Cr2Ga (space group P-3m1), (0001) surface by r2SCAN+rVV10 -> surface energy 2.16 J m-2
LiCuO (space group I4/mmm), (210) slab by r²SCAN -> surface energy 0.63 J m-2
cubic perovskite strontium germanate, (100) slab, terminated by a half layer of SrO, with GeO2 beneath by r²SCAN -> surface energy 1.44 J m-2
BaCa3Pd (space group P6_3/mmc), (10-10) slab, 7.0 Å film by PET-MAD-S 1.6 (machine-learned potential) -> surface energy 0.37 J m-2
half-Heusler TiRhSb, (100) slab, terminated by a half layer of Rh, with TiSb beneath by r²SCAN -> surface energy 1.81 J m-2
rock-salt niobium monocarbide (space group Fm-3m), (100) slab, NbC-terminated, with NbC beneath by r²SCAN -> surface energy 1.54 J m-2 [experimental value: NbC (Fm-3m): mean surface energy = 2.35 J/m²]
Ru5Rh (space group C2/m), (001) slab, 8.5 Å film by PBEsol -> surface energy 2.80 J m-2
Mg2InPN4 (space group Pmn2_1), (110) slab, In-terminated, with N beneath by r²SCAN -> surface energy 1.55 J m-2
Ba3AuO4 (space group Cmmm), (221) slab by r2SCAN+rVV10 -> surface energy 0.67 J m-2
TaSiC2 (space group Cm), (010) slab, 4.9 Å film by HSEsol (remark: doubtful: it includes the strain energy of another functional's geometry) -> surface energy 2.15 J m-2
Ba2Ir3O9 (space group I23), (110) surface by r²SCAN -> surface energy 1.07 J m-2
Mg2Ir5GaB2 (space group P4/mbm), (110) surface, ending in half a plane of Ga over MgIr2 by r²SCAN -> surface energy 1.95 J m-2
NaSrCaGeN3 (space group C2/m), (11-1) slab by r²SCAN -> surface energy 0.89 J m-2
V2Ni21B6 (space group Fm-3m), (111) surface, no spin by r²SCAN -> surface energy 2.38 J m-2
ordered AuIn0.5Ga0.5 (space group P2_1/m), (100) slab, terminated by 2 Au, with In beneath by r²SCAN -> surface energy 0.62 J m-2
Cs2PbCl2At2 (space group I4/mmm), (100) slab, 14.1 Å film by HSE06 -> surface energy 0.12 J m-2
Si3As4 (space group P-43m), (111) surface by r²SCAN (remark: may be polar) -> surface energy 0.80 J m-2
LaIrSn3 (space group I4mm), (100) slab, 11.9 Å film by HSE06 (remark: doubtful: it includes the strain energy of another functional's geometry) -> surface energy 0.83 J m-2
V2Te9 (space group C2/c), (11-1) slab, Te-terminated, with Te and Te beneath by r2SCAN+rVV10 -> surface energy 0.19 J m-2
NiNbP2 (space group P6_3/mmc), (10-10) slab, 11.6 Å film by PBEsol -> surface energy 2.07 J m-2
Ir2Si (space group Pnma), (101) surface, ending in Ir over Si by r²SCAN -> surface energy 2.51 J m-2
Sr4ZnIn3 (space group P4/mmm), (110) surface, 11.1 Å film by HSE06 (remark: doubtful: it includes the strain energy of another functional's geometry) -> surface energy 0.48 J m-2
BaMgMnF7 (space group P2_1/c), (010) slab, F-terminated, with F (out of 3 F), 2 F (out of 3 F) and Mg beneath by r2SCAN+U -> surface energy 0.68 J m-2
Mg2AgAlS4 (space group I-42m), (100) slab, 8.5 Å film by MACE-MPA-0 (machine-learned potential) -> surface energy 0.84 J m-2
RhPt2Ni2Al5 (space group P4/mmm), (110) surface, 6.2 Å film by SOGGA (remark: doubtful: it includes the strain energy of another functional's geometry) -> surface energy 1.77 J m-2
MgCd2Hg2Te5 (space group R3m), (11-20) slab, 6.9 Å film by PBEsol -> surface energy 0.27 J m-2
ScZrTc4 (space group P6_3mc), (10-10) slab by r²SCAN -> surface energy 2.43 J m-2
Ba5SrAu5 (space group C2/m), (001) slab, terminated by a half layer of Ba, with BaAu beneath by r²SCAN -> surface energy 0.46 J m-2
Au6Ag2In (space group C2/m), (100) slab, 8.7 Å film by HISS (remark: doubtful: it includes the strain energy of another functional's geometry) -> surface energy 1.00 J m-2
Zn2GeSe4 (space group I-4), (110) slab by r²SCAN -> surface energy 0.65 J m-2
In5Sn2Bi5 (space group C2/m), (010) surface by r2SCAN+rVV10 -> surface energy 0.42 J m-2
BaCuSi (space group C2/m), (130) slab by r²SCAN -> surface energy 0.72 J m-2